Formula & Space group & System & Functional & Electronic heat capacity coefficient γ [mJ/(mol K²)] \\
\hline
CaCoAgSi2 & I-4m2 & on the lattice of CaCoCuSi2 & PBEsol+DMFT & 13.340 \\
BaIrRhCu & No. 160 & (11-20) slab, 4.3 Å thin film & PBEsol+DMFT & 28.432 \\
CaScRh$_2$ & No. 123 & - & PBEsol+DMFT & 2.944 \\
TaNbP$_2$ & No. 6 & - & PBEsol+DMFT & 4.732 \\
gadolinium cuprate (Gd2CuO4) & No. 139 & at 4 gigapascals & PBEsol+DMFT & 3.332 \\
V3ZrS5Te3 & P3m1 & - & PBEsol+DMFT & 91.01 \\
RuIrGeSi & No. 99 & - & PBEsol+DMFT & 4.392 \\
HfFe$_4$Zr & No. 216 & uniaxial [001] strain of +1% & PBEsol+DMFT & 54.072 \\